When monoclinic LiInP₂O₇ (lithium indium diphosphate) (space group P2₁) is calculated with DFT-r2SCAN, the Pugh's ductility index (B/G) is 1.54, the longitudinal wave velocity is 5.66 km s⁻¹, the speed of sound (transverse waves) is 3.34 km s⁻¹, the Debye velocity is 3.70 km s⁻¹, the TD is 473 K and the minimum lattice thermal conductivity κ_min is 1.3 W/m-K.

When hexagonal Ca₂Ni₃Zn (space group P6₃/mmc) is calculated with DFT-r2SCAN (remark: metallic, and in good metals electrons carry most of the heat), the Pugh's ductility index (B/G) is 2.56, the longitudinal wave velocity is 4.84 km s⁻¹, the speed of sound (transverse waves) is 2.46 km s⁻¹, the Debye velocity is 2.75 km s⁻¹, the TD is 325 K and the minimum lattice thermal conductivity κ_min is 0.86 W/m-K.

When cubic Ba₂YPtO₆ (space group Fm3̄m) is calculated with DFT-r2SCAN (remark: metallic, and in good metals electrons carry most of the heat), the Pugh's ductility index (B/G) is 1.92, the longitudinal wave velocity is 5.82 km s⁻¹, the speed of sound (transverse waves) is 3.23 km s⁻¹, the Debye velocity is 3.60 km s⁻¹, the TD is 438 K and the minimum lattice thermal conductivity κ_min is 1.1 W/m-K.

We ran r2SCAN+rVV10 on triclinic C₁₃H₁₁FO₄ (space group P1̄) and found that its Pugh's ductility index (B/G) is 2.12, its longitudinal wave velocity is 3.77 km s⁻¹, its speed of sound (transverse waves) is 2.03 km s⁻¹, its Debye velocity is 2.27 km s⁻¹, its TD is 320 K and its minimum lattice thermal conductivity κ_min is 0.98 W/m-K.

When orthorhombic SrLaCuS₃ (space group Pnma) is calculated with DFT-r2SCAN, the Pugh's ductility index (B/G) is 1.82, the longitudinal wave velocity is 4.98 km s⁻¹, the speed of sound (transverse waves) is 2.80 km s⁻¹, the Debye velocity is 3.12 km s⁻¹, the TD is 329 K and the minimum lattice thermal conductivity κ_min is 0.74 W/m-K.

We ran DFT-r2SCAN on rhombohedral NbZn₃Ga₃ (space group R3̄m) (remark: metallic, and in good metals electrons carry most of the heat) and found that its Pugh's ductility index (B/G) is 1.61, its longitudinal wave velocity is 5.23 km s⁻¹, its speed of sound (transverse waves) is 3.05 km s⁻¹, its Debye velocity is 3.38 km s⁻¹, its TD is 393 K and its minimum lattice thermal conductivity κ_min is 0.96 W/m-K.

When monoclinic La₆RhSe₃S₂ (space group C2/m) is calculated with r2SCAN+rVV10 (remark: metallic, and in good metals electrons carry most of the heat), the Pugh's ductility index (B/G) is 2.18, the longitudinal wave velocity is 4.38 km s⁻¹, the speed of sound (transverse waves) is 2.34 km s⁻¹, the Debye velocity is 2.61 km s⁻¹, the TD is 259 K and the minimum lattice thermal conductivity κ_min is 0.56 W/m-K.

When TbCu2Ge2 (space group I4/mmm) is calculated with DFT-r2SCAN (remark: metallic, and in good metals electrons carry most of the heat), the Pugh's ductility index (B/G) is 1.82, the longitudinal wave velocity is 4.76 km s⁻¹, the speed of sound (transverse waves) is 2.68 km s⁻¹, the Debye velocity is 2.98 km s⁻¹, the TD is 348 K and the minimum lattice thermal conductivity κ_min is 0.86 W/m-K.